Simulation summary

compound, space group, system, method, remark, result
mitrofanovite Pt3Te4, "R-3m, no. 166", -, "r2SCAN+rVV10, harmonic", -, "upper limit of the r2SCAN phonon spectrum 181 cm-1; S_vib(298 K, r2SCAN) 278.6 J/(mol K); wavenumber of the largest-magnitude imaginary phonon at the r2SCAN level including dispersion interactions (negative by convention, 0 if none) 0 cm-1"
rhombohedral Zr3O, "R32, no. 155", -, DFT (r2SCAN), -, energy above the convex hull 0.0 meV atom⁻¹; cohesive energy per atom 6.50 eV atom⁻¹; total density of states (TDOS) at EF 0.37 per eV per atom; bare linear specific-heat coefficient γb 3.48 mJ/(mol K²); volumetric mass density 6.69 g/cm3
monoclinic La4GeP2S, "P2/m, no. 10", -, r2SCAN+rVV10, -, energy above the convex hull 28 meV atom⁻¹; cohesive energy per atom 5.68 eV atom⁻¹; total density of states (TDOS) at EF 0.15 per eV per atom; bare linear specific-heat coefficient γb 2.72 mJ/(mol K²); volumetric mass density 5.39 g/cm3
hexagonal CaNbB4(11-20) surface, "P6/mmm, no. 191", d_slab = 4.6 Å, PBEsol+DMFT, -, Sommerfeld coefficient γ 3.846 mJ/(mol K²)
monoclinic Ba6BiTe2At3, "C2/m, no. 12", -, r2SCAN+rVV10, -, energy above the convex hull 0.0 meV atom⁻¹; total density of states (TDOS) at EF 0.43 per eV per atom; bare linear specific-heat coefficient γb 12.1 mJ/(mol K²); volumetric mass density 5.92 g/cm3; SOC-corrected formation energy -1.621 eV atom⁻¹
a-Hf0.91Sc0.09OxNy (N/(N+O) = 0.29), -, -, r2SCAN+rVV10, a learned potential made the glass, vibrational entropy (300 K) 2.45 k_B per atom; zero-point energy (ZPE) 67.7 meV atom⁻¹
CuGa6, Cmcm, -, DFT (r2SCAN), -, energy above the convex hull 86 meV atom⁻¹; cohesive energy per atom 2.95 eV atom⁻¹; total density of states (TDOS) at EF 0.35 per eV per atom; bare linear specific-heat coefficient γb 5.74 mJ/(mol K²); volumetric mass density 6.69 g/cm3
tetragonal SrCa2Ag2, "P4/mbm, no. 127", -, DFT (r2SCAN), -, energy above the convex hull 36 meV atom⁻¹; cohesive energy per atom 2.56 eV atom⁻¹; total density of states (TDOS) at EF 0.89 per eV per atom; bare linear specific-heat coefficient γb 10.55 mJ/(mol K²); volumetric mass density 4.16 g/cm3